Calculated properties

CuP2 in P21/c was studied in r2SCAN, where its static dielectric constant equals 14.9. Within r²SCAN+D3(BJ)-ATM, Ba2BiTaO6 in R-3 is found to have a static dielectric constant of 98.2.